Crystal  Space group  Theory  Remark  Result
trigonal Na2BaMg(PO4)2  No. 147  r²SCAN  -  C11 173 GPa; C12 69.0 GPa; C13 46.2 GPa; C33 135 GPa; C44 50.8 GPa; C14 -3.1 GPa
La2Au4SnBi  P-3m1  r²SCAN  -  C11 115 GPa; C12 84.2 GPa; C13 61.9 GPa; C33 95.9 GPa; C44 30.5 GPa; C14 -2.3 GPa
VO2  P-1  r2SCAN+U  -  C45 -6.6 GPa; C46 2.9 GPa; C56 -4.8 GPa
rhombohedral Mg3V2O8  No. 166  r²SCAN  -  C11 210 GPa; C12 69.5 GPa; C13 83.5 GPa; C33 241 GPa; C44 72.1 GPa; C14 8.6 GPa
rhombohedral Co2NiRhAl4  No. 166  r²SCAN  -  C11 340 GPa; C12 103 GPa; C13 84.4 GPa; C33 364 GPa; C44 97.8 GPa; C14 -28.8 GPa
monoclinic Ti4Ge3Si  No. 11  r²SCAN  -  C11 281 GPa; C12 78.1 GPa; C13 77.0 GPa; C22 249 GPa; C23 110 GPa; C33 212 GPa
MgV3O8  C2/c  r2SCAN+U  -  C44 38.1 GPa; C55 37.0 GPa; C66 72.7 GPa; C15 -1.3 GPa; C25 3.3 GPa; C35 7.8 GPa
monoclinic La4IrPtAu2  No. 10  r²SCAN  -  C11 102 GPa; C12 47.6 GPa; C13 53.7 GPa; C22 103 GPa; C23 54.0 GPa; C33 88.0 GPa
monoclinic K2HfBr2Cl4  No. 12  r2SCAN+rVV10  -  C46 1.2 GPa
orthorhombic Sm2ReC2  No. 62  r²SCAN  -  C11 225 GPa; C12 59.7 GPa; C13 78.9 GPa; C22 273 GPa; C23 66.3 GPa; C33 192 GPa
tetragonal Fe4Co5  No. 139  r²SCAN  -  C11 295 GPa; C12 147 GPa; C13 146 GPa; C33 299 GPa; C44 146 GPa; C66 143 GPa
MgTiZn4  Pmmm  r²SCAN  -  C11 145 GPa; C12 32.9 GPa; C13 52.0 GPa; C22 202 GPa; C23 52.4 GPa; C33 181 GPa
monoclinic BaBi2S4  No. 9  r2SCAN+rVV10  -  C46 -0.8 GPa
Ca2Ir2Ge2C  C2/m  r²SCAN  -  C44 65.7 GPa; C55 39.3 GPa; C66 40.3 GPa; C15 3.7 GPa; C25 10.5 GPa; C35 -18.0 GPa
Sc6IrIn5  Immm  r²SCAN  -  C11 122 GPa; C12 77.7 GPa; C13 34.4 GPa; C22 101 GPa; C23 65.4 GPa; C33 126 GPa
orthorhombic ZrGe2  No. 63  r²SCAN  -  C44 79.3 GPa; C55 107 GPa; C66 76.4 GPa
InTaVO6  C2/c  r2SCAN+U  -  C46 4.2 GPa
monoclinic C6H4BO2Br  No. 15  r2SCAN+rVV10  -  C11 26.0 GPa; C12 0.9 GPa; C13 3.4 GPa; C22 42.2 GPa; C23 4.4 GPa; C33 19.4 GPa
PdO2  P-3m1  r2SCAN+rVV10  -  C11 348 GPa; C12 94.3 GPa; C13 37.3 GPa; C33 51.1 GPa; C44 24.1 GPa; C14 -17.5 GPa
monoclinic ZnGe2F6  No. 15  r2SCAN+rVV10  elastically unstable  C46 2.2 GPa
βII-Li3VO4  -  r²SCAN  -  C44 35.5 GPa; C55 41.7 GPa; C66 35.2 GPa
orthorhombic Sr2LaGaSe5  No. 36  r2SCAN+rVV10  -  C44 18.0 GPa; C55 36.5 GPa; C66 23.9 GPa
SrMg2Pt  Cmcm  r²SCAN  -  C44 20.7 GPa; C55 27.3 GPa; C66 27.6 GPa
trigonal CaTiPt2Ga2  No. 164  r²SCAN  -  C11 221 GPa; C12 128 GPa; C13 48.1 GPa; C33 105 GPa; C44 26.0 GPa; C14 4.4 GPa